PBEsol gives triclinic Al2B2P3Sb [P1] a unit cell volume of 135.6 Å³ and a number of atoms in the cell of 8.
rSCAN gives Zn2SSe [P-4m2] a unit cell volume of 168.5 Å³ and a number of formula units Z of 2.